HgZnSe2 in Pna21, no. 33, Se(i); r2SCAN+rVV10 with HSE06 band edges; spectral width of the emission at room temperature (e⁻ capture, initial q = +1): 0.32 eV
zinc sulphide in P3m1, no. 156, S(Zn), Wyckoff position 1b at (1/3, 2/3, 0.13); r2SCAN with HSE06 band edges; 300 K emission peak width (FWHM) for capture of a VBM hole by the -1 charge state: 0.52 eV
Al4SiO8 in C2/m, no. 12, Mg(Al), atomic position 4i: 0.24, 0, 0.64; r2SCAN with HSE06 band edges (remark: further charges may be stable); spectral width of the emission at room temperature (e⁻ capture, initial q = 0): 0.82 eV
BaV8O21 in P-1, no. 2, vanadium self-interstitial; r2SCAN with HSE06 band edges (remark: further charges may be stable); 300 K emission peak width (FWHM) for capture of a VBM hole by the +4 charge state: 0.65 eV
Al2Se3 in Cc, Mn on Al's site, site 4a at 0.03 0.25 0.5; r2SCAN+rVV10 with HSE06 band edges; spectral width of the emission at room temperature (e⁻ capture, initial q = 0): 0.28 eV
InAsS3 in Pnma, no. 62, As(i); r2SCAN+rVV10 with HSE06 band edges; 300 K emission peak width (FWHM) for capture of a VBM hole by the +1 charge state: 0.34 eV
Cs3Tb2DyS6 in C2/m, no. 12, Mg(Dy); r2SCAN+rVV10 with HSE06 band edges (remark: further charges may be stable); spectral width of the emission at room temperature (e⁻ capture, initial q = 0): 0.50 eV
BaLaAgSe2S in Cmcm, no. 63, N(S); r2SCAN+rVV10 with HSE06 band edges; spectral width of the emission at room temperature (e⁻ capture, initial q = 0): 0.43 eV
Mg6Se5S in C2/m, no. 12, Mg(i); r2SCAN with HSE06 band edges (remark: further charges may be stable); 300 K emission peak width (FWHM) for capture of a VBM hole by the +1 charge state: 0.46 eV
α-Si3N4 in P31c, interstitial Zn; r2SCAN with HSE06 band edges (remark: further charges may be stable); spectral width of the emission at room temperature (e⁻ capture, initial q = +2): 0.66 eV
CdZnSe2 in P3m1, no. 156, F(Se), Wyckoff position 1b at (1/3, 2/3, 0.85); r2SCAN+rVV10 with HSE06 band edges; 300 K emission peak width (FWHM) for capture of a VBM hole by the -1 charge state: 0.40 eV
Er3CuSnS7 in P6_3, Sn-on-Er antisite defect; r2SCAN with HSE06 band edges; spectral width of the emission at room temperature (e⁻ capture, initial q = 0): 0.34 eV
Zn2SnSiAs4 in I-4, no. 82, P(Si); r2SCAN with HSE06 band edges; 300 K emission peak width (FWHM) for capture of a VBM hole by the 0 charge state: 0.23 eV
CdBeTe2 in I-42d, no. 122, Cd(Te); r2SCAN+rVV10 with HSE06 band edges; spectral width of the emission at room temperature (e⁻ capture, initial q = +1): 0.34 eV
Ba3Y2O6 in I4/mmm, no. 139, Mg(Y); r2SCAN with HSE06 band edges; spectral width of the emission at room temperature (e⁻ capture, initial q = 0): 0.63 eV
Zn2AlO2N in Cmc21, no. 36, Va(N); r2SCAN with HSE06 band edges (remark: further charges may be stable); spectral width of the emission at room temperature (e⁻ capture, initial q = +3): 0.59 eV
M-type lutetium tantalate, Cl(O), 8f site at (0.16, 0.29, 0.66); r2SCAN with HSE06 band edges (remark: further charges may be stable); 300 K emission peak width (FWHM) for capture of a VBM hole by the 0 charge state: 0.66 eV
TmAcWO6 in P312, no. 149, Mg(Ac); r2SCAN with HSE06 band edges; spectral width of the emission at room temperature (e⁻ capture, initial q = 0): 0.79 eV
scheelite-type strontium molybdate, H(i); r2SCAN with HSE06 band edges; 300 K emission peak width (FWHM) for capture of a VBM hole by the 0 charge state: 0.69 eV
MgZnSe2 in R3m, no. 160, N(Se), 3a (0, 0, 0.62); r2SCAN+rVV10 with HSE06 band edges (remark: further charges may be stable); spectral width of the emission at room temperature (e⁻ capture, initial q = 0): 0.42 eV
zinc gallium selenide in P-42m, no. 111, Mg(Ga); r2SCAN with HSE06 band edges (remark: further charges may be stable); spectral width of the emission at room temperature (e⁻ capture, initial q = 0): 0.36 eV
CaAl4S7 in Pmn21, no. 31, S(Al), site 4b, x/a = 0.12, y/b = 0.65, z/c = 0.22; r2SCAN with HSE06 band edges (remark: further charges may be stable); spectral width of the emission at room temperature (e⁻ capture, initial q = 0): 0.48 eV
BaSi7P10 in P1, no. 1, Si(P), 1a (0.92, 0.64, 0.17); r2SCAN with HSE06 band edges (remark: further charges may be stable); 300 K emission peak width (FWHM) for capture of a VBM hole by the -1 charge state: 0.29 eV
Ba3HfF10 in Cmcm, no. 63, Ta(Hf); r2SCAN with HSE06 band edges; 300 K emission peak width (FWHM) for capture of a VBM hole by the 0 charge state: 0.74 eV